According to r2SCAN+rVV10, amorphous Al43Si34Y23 oxide (remark: a learned potential made the glass) has a phonon entropy Sph (T = 300 K) of 1.84 k_B per atom and a zero-point vibrational energy of 89.5 meV atom⁻¹.

At the r2SCAN+rVV10 level, indium tin germanium silicon oxide glass (Sn/(In+Sn+Ge+Si) = 0.27, Ge/(In+Sn+Ge+Si) = 0.18, Si/(In+Sn+Ge+Si) = 0.13) (remark: a learned potential made the glass) shows a phonon entropy Sph (T = 300 K) of 2.37 k_B per atom and a zero-point vibrational energy of 72.4 meV atom⁻¹.

According to r2SCAN+rVV10, amorphous C63Si21N16 at 2.196 g/cm³ (remark: a learned potential made the glass) has a phonon entropy Sph (T = 300 K) of 1.074 k_B per atom and a zero-point vibrational energy of 132 meV atom⁻¹.

According to r2SCAN+rVV10, AlBON glass (29.6 at.% Al, 14.6 at.% B, 34.6 at.% O and 21.2 at.% N) (remark: a learned potential made the glass) has a phonon entropy Sph (T = 300 K) of 1.40 k_B per atom and a zero-point vibrational energy of 107 meV atom⁻¹.

According to r2SCAN+rVV10, amorphous Hf52Sr39Y9 oxynitride with 7% N (remark: a learned potential made the glass) has a phonon entropy Sph (T = 300 K) of 2.80 k_B per atom and a zero-point vibrational energy of 59.1 meV atom⁻¹.

At the r2SCAN+rVV10 level, amorphous Si56La30Ti14 oxide (remark: a learned potential made the glass) shows a phonon entropy Sph (T = 300 K) of 2.14 k_B per atom and a zero-point vibrational energy of 85.8 meV atom⁻¹.

At the r2SCAN+rVV10 level, SiCaON glass (29.3 at.% Si, 8.8 at.% Ca, 50.7 at.% O and 11.1 at.% N) (remark: a learned potential made the glass) shows a phonon entropy Sph (T = 300 K) of 1.77 k_B per atom and a zero-point vibrational energy of 97.6 meV atom⁻¹.

According to r2SCAN+rVV10, zinc tin magnesium oxide glass (Sn/(Zn+Sn+Mg) = 0.24, Mg/(Zn+Sn+Mg) = 0.18) (remark: a learned potential made the glass) has a phonon entropy Sph (T = 300 K) of 2.56 k_B per atom and a zero-point vibrational energy of 62.8 meV atom⁻¹.

According to r2SCAN+rVV10, silicon zinc oxide glass (Zn/(Si+Zn) = 0.18) (remark: a learned potential made the glass) has a phonon entropy Sph (T = 300 K) of 1.89 k_B per atom and a zero-point vibrational energy of 98.7 meV atom⁻¹.

At the r2SCAN+rVV10 level, amorphous Si59B41 oxynitride with 52% N (remark: a learned potential made the glass; the cells have voids) shows a phonon entropy Sph (T = 300 K) of 1.31 k_B per atom and a zero-point vibrational energy of 120 meV atom⁻¹.

At the r2SCAN+rVV10 level, silicon strontium aluminum zirconium oxide glass (Sr/(Si+Sr+Al+Zr) = 0.26, Al/(Si+Sr+Al+Zr) = 0.23, Zr/(Si+Sr+Al+Zr) = 0.23) (remark: a learned potential made the glass) shows a phonon entropy Sph (T = 300 K) of 2.20 k_B per atom and a zero-point vibrational energy of 80.2 meV atom⁻¹.

According to r²SCAN, Mo–Zr–Co glass (52 at.% Mo, 36 at.% Zr and 12 at.% Co) (remark: a learned potential made the glass) has a phonon entropy Sph (T = 300 K) of 4.28 k_B per atom and a zero-point vibrational energy of 28.5 meV atom⁻¹.

According to r2SCAN+rVV10, Si0.64N0.36:H glass (50 at.% H, ρ = 1.859 g/cm³) (remark: a learned potential made the glass) has a phonon entropy Sph (T = 300 K) of 1.25 k_B per atom and a zero-point vibrational energy of 160 meV atom⁻¹.

At the r2SCAN+rVV10 level, amorphous Si40Ge28W24Ti8 oxide (remark: a learned potential made the glass) shows a phonon entropy Sph (T = 300 K) of 2.18 k_B per atom and a zero-point vibrational energy of 87.5 meV atom⁻¹.

At the r2SCAN+rVV10 level, SiAlCaBON glass (16.2 at.% Si, 11.5 at.% Al, 8.1 at.% Ca, 6.8 at.% B, 35.5 at.% O and 21.8 at.% N) (remark: a learned potential made the glass) shows a phonon entropy Sph (T = 300 K) of 1.66 k_B per atom and a zero-point vibrational energy of 99.9 meV atom⁻¹.

At the r2SCAN+rVV10 level, As–Se glass (35 at.% As and 65 at.% Se) (remark: a learned potential made the glass) shows a phonon entropy Sph (T = 300 K) of 5.08 k_B per atom and a zero-point vibrational energy of 25.8 meV atom⁻¹.